Simulation summary

formula & space group & case & theory & remark & result \\
\hline
FeNi$_{6}$V$_{2}$ & C2/m, No. 12 & - & r2SCAN & - & net magnetization 0.24 T; spin polarization at the Fermi level -37 % \\
GaRuSr$_{2}$ & R3m, No. 160 & at 3 GPa & PET-OMAD-S (machine-learned potential) & - & min. optical phonon freq. at Γ (imag. as negative) 77.34 cm⁻¹ \\
P63/mmc Mg(0001) on Cm AlGa3N4(010) [wurtzite (11-20)] & - & - & r2SCAN+rVV10 & this method failed a lab check: work of separation & work of separation (WoS) 1.57 J m⁻² \\
As$_{2}$Ni$_{9}$Ti & P4/mmm, No. 123 & - & r2SCAN & - & imaginary part of the dielectric constant due to interband transitions at 0.5 eV 50; imaginary part of the dielectric constant due to interband transitions at 0.75 eV 55; imaginary part of the dielectric constant due to interband transitions at 1 eV 40; imaginary part of the dielectric constant due to interband transitions at 1.25 eV 44; imaginary part of the dielectric constant due to interband transitions at 1.5 eV 57; imaginary part of the dielectric constant due to interband transitions at 2 eV 26 \\
BiTaO4 & C2/c & - & r2SCAN & - & average Bader volume per Bi atom 19.8 Å^3; average Bader volume per Ta atom 9.3 Å^3; average Bader volume per O atom 16.3 Å^3 \\
AlGa$_{2}$LaS$_{6}$ & C2/c, No. 15 & - & r2SCAN & - & m$_{e}$* 0.98 m_e \\
CsF$_{6}$Fe$_{3}$O$_{6}$Se$_{2}$(10$\bar{1}$2) slab & P$\bar{3}$m1, No. 164 & outermost layer F, subsurface O & r2SCAN+U & - & surface formation energy 0.61 J m⁻² \\
NbPt$_{2}$Sn$_{2}$Y & Pmn2$_{1}$, No. 31 & n-type conduction & r2SCAN + SOC & The undoped crystal's own electrons and holes change the coefficient by 10 μV/K or more up to 10¹⁸ per cm³ at 600 K and up to 10¹⁹ at 900 K, and the second set's often at heavier doping and lower temperature too. Those values hang on the gap, and on giving electrons and holes the same relaxation time. HSE06 gives these bands a gap of 0.93 eV & S (900 K, doping 1e+18 cm⁻³) -118 μV K⁻¹; S (900 K, doping 1e+19 cm⁻³) -351 μV K⁻¹; S (900 K, doping 1e+20 cm⁻³) -303 μV K⁻¹; S (900 K, doping 1e+21 cm⁻³) -134 μV K⁻¹ \\
Bi2O3 & P-421c & N on O's site, site 4d at 0 0.5 0.4 & r2SCAN with HSE06 band edges & - & emission FWHM at 300 K for electron capture in charge state 0 0.45 eV \\
Cl$_{6}$InVY & P$\bar{3}$1c, No. 163 & - & r2SCAN+U+rVV10 & - & hole effective mass m$_{h}$* in the (001) plane 11 m_e; hole mass parallel to the c-axis 38 m_e \\
Ca2Ni4GaSi3 & P-4m2 & - & r2SCAN & - & imaginary part of the dielectric constant due to interband transitions at 0.5 eV 88; imaginary part of the dielectric constant due to interband transitions at 0.75 eV 49; imaginary part of the dielectric constant due to interband transitions at 1 eV 28; imaginary part of the dielectric constant due to interband transitions at 1.25 eV 20; imaginary part of the dielectric constant due to interband transitions at 1.5 eV 15; imaginary part of the dielectric constant due to interband transitions at 2 eV 11 \\
C$_{2}$TaV & R$\bar{3}$m, No. 166 & - & r2SCAN & metallic, and in good metals electrons carry most of the heat & κ$_{e}$ at 300 K (Wiedemann–Franz, PBEsol) 24 W/mK; K/μ 1.30; P-wave velocity V$_{P}$ 7.49 km s⁻¹; transverse sound velocity 4.61 km s⁻¹; mean sound speed 5.09 km s⁻¹; Debye temp. 700 K; minimum lattice thermal conductivity 2.0 W/mK \\